First-principles data

Task: estimate the LDA+U result for tetragonal intermetallic NdCuIn<sub>3</sub> (I4mm, No. 107) (remark: another spin order may be lower).
Answer: total spin moment per formula unit 3.12 μB

Q: What does r2SCAN meta-GGA give for triclinic gallium tin bromide (GaSn<sub>2</sub>Br<sub>5</sub>) (P-1, No. 2)?
A: The magnetic moment is 0.00 μB/formula unit.

Task: estimate the HSE06 hybrid DFT result for monoclinic gallia.
Answer: magnetic moment per formula unit 0.00 μB

Q: What does r2SCAN meta-GGA give for KBeB3N4 (P1)?
A: The net magnetic moment is 0.00 μB/formula unit.

Task: estimate the GGA-PBEsol result for CsCl-type MnRh (remark: other calculations of this phase find no net moment).
Answer: total spin moment per formula unit 4.04 μB

Q: What does r2SCAN meta-GGA give for monoclinic F<sub>2</sub>O<sub>4</sub>SSr<sub>2</sub> (C2/c, No. 15)?
A: The magnetic moment per formula unit is 0.00 μB.

Task: estimate the optB86b-vdW result for rhombohedral F<sub>12</sub>Na<sub>4</sub>SiV (R-3m, No. 166) (remark: another spin order may be lower).
Answer: magnetic moment 1.00 μB/formula unit

Q: What does GGA-PBEsol give for Co2Ge (Pnma)?
A: The total magnetic moment is 0.76 μB per formula unit.

Q: What does r2SCAN meta-GGA give for monoclinic barium strontium zirconium oxide (BaSrZrO<sub>4</sub>) (C2/m, No. 12)?
A: The net magnetic moment per formula unit is 0.00 μB.

Q: What does r2SCAN meta-GGA give for AuGaSiF6 (P-421m)?
A: The total magnetic moment per formula unit is 0.00 μB.

Task: estimate the GGA-PBEsol result for rhombohedral B<sub>12</sub>FHfN<sub>2</sub>Sc<sub>8</sub> (R3m, No. 160) (remark: the magnetic order is undecided).
Answer: net magnetic moment 0.63 μB/formula unit

Task: estimate the r2SCAN meta-GGA result for hexagonal intermetallic WAl<sub>2</sub> (P6<sub>4</sub>22, No. 181).
Answer: magnetic moment per formula unit 0.00 μB